Computed values

Calculations on Ce₂N₂Te (P3̄m1) with r²SCAN yield a volume of the unit cell (Z = 1) of 101.9 Å³.
With r2SCAN+rVV10, we obtain for SrIr₄Bi₁₂ (Im3̄) a volume of the unit cell (34 atoms) of 932.3 Å³.
Calculations on TiGeO₂ (Cmmm) with r2SCAN+U yield a volume of the unit cell (32 atoms) of 441.3 Å³.
Calculations on In₄PAs₂Sb (I4̄) with r²SCAN yield a volume of the unit cell of 469.1 Å³ and a number of formula units Z of 2.
Calculations on Cu₄ZnCdPb₂Te₈ (Amm2) with PET-OMat-S (machine-learned potential) yield a volume of the unit cell (32 atoms) of 993.4 Å³.
Calculations on K6TeS2 (Immm) with HSE06 yield a volume of the unit cell (Z = 2) of 679.3 Å³.
Calculations on MgY₂Pd₃ (P4/mmm) with MACE-MPA-0 (machine-learned potential) yield a volume of the unit cell (Z = 1) of 120.1 Å³ and a volume per atom of 20.02 Å³.
Calculations on In₂Al₂P₃As (P3m1) with r2SCAN+rVV10 yield a volume of the unit cell of 187.4 Å³ and a number of formula units Z of 1.
Calculations on NiRuP4 (P2/m) with r²SCAN yield a volume of the unit cell of 85.74 Å³ and a number of atoms in the cell of 6.
With PET-OMAD-S (machine-learned potential), we obtain for A-type La₂O₃ (remark: doubtful: it relaxed to a cell whose proportions differ from the given one's by over 8%) a volume of the unit cell of 79.20 Å³ and a number of formula units Z of 1.
With PBE+U, we obtain for Na2Co2SO6 (P-1) a volume of the unit cell (Z = 1) of 121.4 Å³.
With r²SCAN, we obtain for Fr₃LuF₆ (I4/m) a volume of the unit cell of 487.0 Å³ and a number of atoms in the cell of 20.